Calculated properties

Calculations on MnPtAgGa (space group F-43m) with MACE-MPA-0 (machine-learned potential) yield a cell volume (16 atoms) of 250.4 Å³.

With PET-OMat-S (machine-learned potential), we obtain for HfZr$_{2}$NbO$_{8}$ (space group Pmm2) a cell volume of 135.9 Å³ and a number of formula units Z of 1.

Calculations on In$_{2}$Al$_{3}$Sb$_{5}$ (space group R3m) with MACE-MPA-0 (machine-learned potential) yield a cell volume (hexagonal axes) of 967.5 Å³ and a number of formula units Z of 3.

Calculations on α-GaN with vdW-DF-C09 yield a cell volume of 46.43 Å³ and a number of atoms in the cell of 4.